First-principles data

r2SCAN gives Mn2Pd2PtCu2 intermetallic in C2/m an unsigned on-site spin magnetic moment (Mn, w/ SOC) of 4.04 Bohr magnetons. r2SCAN+U predicts that the thallium neptunium niobium oxide TlNpNbO6 in P-31c has an unsigned on-site spin magnetic moment (Np, w/ SOC) of 0.97 Bohr magnetons and a total spin magnetic moment with spin-orbit coupling of 0.94 μB per formula unit. r2SCAN gives the yttrium manganese iridium phosphide Y2MnIr4P3 in P-4m2 an unsigned on-site spin magnetic moment (Mn, w/ SOC) of 3.10 Bohr magnetons. r2SCAN gives Rb2Hg2IrO6 in P-1 an unsigned on-site spin magnetic moment (Ir, w/ SOC) of 0.89 Bohr magnetons. r2SCAN+rVV10 predicts that CmPSe4 in P-1 has a magnitude of the Cm spin magnetic moment with spin-orbit coupling of 6.60 Bohr magnetons. r2SCAN gives CrIr2Pd intermetallic in R-3m an unsigned on-site spin magnetic moment (Cr, w/ SOC) of 2.34 Bohr magnetons. r2SCAN+rVV10 gives K3TlNp2Se6 in C2/m an unsigned on-site spin magnetic moment (Np, w/ SOC) of 2.82 Bohr magnetons. r2SCAN gives Zr2VAu in P4/mmm an unsigned on-site spin magnetic moment (Zr, w/ SOC) of 0.18 Bohr magnetons and an unsigned on-site spin magnetic moment (V, w/ SOC) of 1.96 Bohr magnetons. r2SCAN predicts that the thallium plutonium fluoride TlPu2F8 in C2/m has an unsigned on-site spin magnetic moment (Pu, w/ SOC) of 3.86 Bohr magnetons and a total spin magnetic moment with spin-orbit coupling of 8.68 μB per formula unit. r2SCAN gives NiRh2Pt6 intermetallic in C2/m an unsigned on-site spin magnetic moment (Ni, w/ SOC) of 1.21 Bohr magnetons, an unsigned on-site spin magnetic moment (Rh, w/ SOC) of 0.90 Bohr magnetons and an unsigned on-site spin magnetic moment (Pt, w/ SOC) of 0.21 Bohr magnetons. r2SCAN gives BaIrSbO6 in P312 an unsigned on-site spin magnetic moment (Ir, w/ SOC) of 0.81 Bohr magnetons. r2SCAN gives CrNi8Ir2 intermetallic in C2/m an unsigned on-site spin magnetic moment (Cr, w/ SOC) of 2.66 Bohr magnetons, an unsigned on-site spin magnetic moment (Ir, w/ SOC) of 0.43 Bohr magnetons and a total spin magnetic moment with spin-orbit coupling of 1.62 μB per formula unit. r2SCAN+rVV10 gives USbS4 in C2/m an unsigned on-site spin magnetic moment (U, w/ SOC) of 1.09 Bohr magnetons. r2SCAN+U predicts that the cesium thallium molybdenum fluoride Cs2TlMo3F12 in C2/m has an unsigned on-site spin magnetic moment (Mo, w/ SOC) of 1.69 Bohr magnetons and a total spin magnetic moment with spin-orbit coupling of 3.00 μB per formula unit. r2SCAN gives the lanthanum cobalt iridium arsenide La2CoIr4As3 in P-4m2 an unsigned on-site spin magnetic moment (Co, w/ SOC) of 2.09 Bohr magnetons and a total spin magnetic moment with spin-orbit coupling of 2.48 μB per formula unit. r2SCAN predicts that Tl2MnGaO6 in P1 has an unsigned on-site spin magnetic moment (Mn, w/ SOC) of 3.23 Bohr magnetons.